Simulation summary

When 3C-gallium phosphide is calculated with r2SCAN+rVV10, the cell volume is 160.9 Å³ and the number of formula units Z is 4.
When IrPdZn<sub>6</sub> (Pmm2) is calculated with r²SCAN, the conventional cell volume (8 atoms) is 110.2 Å³.
We ran PBE+D3(BJ) on Sn3ZnO4 (Pmm2) and found that its conventional cell volume (Z = 1) is 139.0 Å³.
When CrN<sub>5</sub>Ti<sub>3</sub>Zr (I4mm) is calculated with MACE-MPA-0 (machine-learned potential), the cell volume is 201.9 Å³ and the number of formula units Z is 2.
We ran r2SCAN+rVV10 on Cu<sub>2</sub>In<sub>2</sub>S<sub>3</sub>Se (C2) and found that its unit cell volume is 347.4 Å³ and its number of formula units Z is 2.
When AsGa<sub>2</sub>P (P3m1) is calculated with LDA, the unit cell volume (12 atoms) is 249.1 Å³.
We ran PET-OMat-S (machine-learned potential) on CdPbSe<sub>3</sub>Sn (Imm2) and found that its unit cell volume (12 atoms) is 327.4 Å³.
When Mg8RhTi31N40 (P4/m) is calculated with r²SCAN, the volume of the unit cell (Z = 1) is 761.6 Å³.